Computed values

r2SCAN meta-GGA predicts that Al2GaFe3 [Pmmm] has a shear modulus of elasticity of 83.0 GPa, a modulus of elasticity in tension of 207 GPa, a Poisson's ratio ν of 0.25, a ρ_calc of 6.38 g/cc, a bulk modulus −V(∂P/∂V) of 136 GPa and an AU of 0.32.

r2SCAN+U predicts that WBiO2 [R-3m] has a volume of 16.4 Å^3/atom.

r2SCAN+rVV10 gives SnRb2P2 [Ibam] a lattice thermal conductivity κa at 300 K from r2SCAN BTE calculations of 0.84 W m⁻¹ K⁻¹, a κL along b at 300 K (r2SCAN, phonon BTE) of 0.59 W m⁻¹ K⁻¹, a c-axis lattice thermal conductivity at 300 K from the Boltzmann transport equation with r2SCAN of 1.67 W m⁻¹ K⁻¹, a MFP below which phonons contribute 50% of κ_lat at 300 K (r²SCAN, BTE) of 7.8 nm, a r2SCAN-BTE orientationally averaged lattice thermal conductivity at 300 K in the isotopically pure limit of 1.04 W m⁻¹ K⁻¹ and a proportion of heat-carrying phonon scattering due to four-phonon interactions in an r2SCAN BTE calculation at 300 K of 14.8 %.

r2SCAN+rVV10 gives ZnAu2I4 [I-42m] a theoretical band gap of 1.37 eV.

r2SCAN+U gives LiNi2Fe2ScO10B2 [Pbam] a maximum local magnetic moment of 3.95 μ_B, a Js of 0.00 T and an energy by which FM order is favored over the best competing order of -14.9 meV per magnetic atom.

r2SCAN meta-GGA gives the (001) facet of Ni2Y3Ge3 [Cmcm] (terminated by YGe over Y) a work function Φ of 3.29 eV.

GW (G0W0 from r2SCAN) predicts that Li6VCl8 [Fm-3m] has a theoretical Eg (direct) of 5.07 eV, a theoretical electronic band gap Eg with SOC included of 5.07 eV, a quasiparticle renormalization factor Z at the VBM of 0.75 and a CBM quasiparticle weight Z of 0.75.

r2SCAN+rVV10 gives CuSr8N2 [C2/m] a stiffness matrix element C46 of 1.7 GPa.

HSE06 hybrid DFT gives a vacant Mo site in Mo3Bi10O24 [C2] (remark: further charges may be stable; From another starting structure this defect rearranged the whole cell, so a lower form exists, its energies are upper limits, and its levels may be wrong) a (-3/-6) CTL above the VBM of 2.21 eV and a (-3/-6) CTL below the CBM of 1.61 eV.

r2SCAN+rVV10 predicts that C6H11Cl13N2Zn6 [C2] has an electron density-of-states effective mass of 0.65 mₑ, an effective density of states at the conduction band edge at 300 K of 1.3e+19 cm⁻³, a gap to the next-higher conduction band of 0.17 eV, an effective mass of holes of 50 mₑ, a valence-band density-of-states effective mass of 11 mₑ and a valence-band effective DOS at 300 K of 9.4e+20 cm⁻³.

r2SCAN meta-GGA predicts that ZnPdMg2 [P4/mmm] has a Mg–Pd nearest-neighbor distance of 2.73 Å and a Mg–Zn nearest-neighbor distance of 2.82 Å.

HSE06 + spin-orbit coupling gives n-type conduction in MgCu2GeTe4 [I-42m] a highest power factor normalised by the relaxation time at 300 K of 5.0 ×10¹⁰ W/(m K² s), a highest power factor normalised by the relaxation time at 600 K of 14 ×10¹⁰ W/(m K² s) and a highest power factor normalised by the relaxation time at 900 K of 25 ×10¹⁰ W/(m K² s).

r2SCAN+D3(BJ) gives Ti3S3Se2Te [R3] (+3.6% axial strain along [0001] at fixed cross-section) a lowest optical phonon frequency at Γ (imaginary shown as negative) of 100.3 cm-1.

r2SCAN meta-GGA predicts that MgZn3O4 [Cm] has a vibrational Helmholtz free energy at 50 K of 63 meV/atom, a vibrational Helmholtz free energy at 100 K of 61 meV/atom, a vibrational Helmholtz free energy at 200 K of 52 meV/atom, a vibrational Helmholtz free energy at 298 K of 35 meV/atom, a vibrational Helmholtz free energy at 600 K of -54 meV/atom and a vibrational Helmholtz free energy at 1000 K of -228 meV/atom.

r2SCAN meta-GGA predicts that Ru2SrSi2 [Fddd] has an electric field gradient Vzz at Sr of 6.77 ×10²¹ V/m², a Sr quadrupolar asymmetry parameter ηQ of 0.40, a Sr quadrupolar coupling magnitude of 50.0 MHz, a highest pure quadrupole resonance frequency of strontium of 8.22 MHz, an electric field gradient Vzz at Ru of 8.47 ×10²¹ V/m² and a Ru quadrupolar asymmetry parameter ηQ of 0.12.

r2SCAN meta-GGA gives the (100) facet of Al4InS7 [Pmn21] (terminated by AlS2 over AlS and, on the other side, terminated by InS over AlS2) an avg. surface energy γs of 0.39 J/m2, a filled surface-state level above Ev of 0.21 eV and an azimuthally averaged mean surface stress (tensile > 0) of 0.0 N/m.

r2SCAN+rVV10 predicts that C6H4N2O7U [C2] has a bulk/shear modulus ratio of 1.99, a longitudinal elastic wave velocity (vl) of 3.28 km s⁻¹, a transverse acoustic velocity of 1.80 km s⁻¹, an average elastic wave velocity vm of 2.01 km s⁻¹, a ΘD of 257 K and a minimum lattice contribution to the thermal conductivity of 0.71 W m⁻¹ K⁻¹.

HSE06 hybrid DFT gives Au2PuCsSb2 [P-3m1] a theoretical band gap of 0.00 eV.

r2SCAN+rVV10 gives Cr(110) in contact with WB(112) (α-MoB type) (remark: this method failed its lab check) a work of separation of 4.38 J/m2, an adhesion energy Wad (capped at twice the metal's surface energy) of 4.38 J/m2 and a contact angle θ of 67 °.

r2SCAN meta-GGA gives TlPbGaCl6 [P3] a lowest optical phonon frequency at Γ (imaginary shown as negative) of 17.64 cm-1.

r2SCAN meta-GGA predicts that In5Ho3 [Cmcm] has a shear modulus of elasticity of 27.9 GPa, a modulus of elasticity in tension of 73.3 GPa, a Poisson's ratio ν of 0.31, a ρ_calc of 8.79 g/cc, a bulk modulus −V(∂P/∂V) of 65.2 GPa and an AU of 0.36.

HSE06 hybrid DFT predicts that WTlCs2F6 [Fm-3m] has a theoretical Eg (direct) of 2.92 eV.

r2SCAN meta-GGA gives Bi2DyLi3S6 [C2/m] a hole eff. mass (10° from a) of 0.23 mₑ, a hole effective mass at 10° from the c* axis of 0.91 mₑ and a m*h,b of 1.2 mₑ.

r2SCAN+rVV10 gives Eu2I3Br [P3m1] a volume of 41.2 Å^3/atom.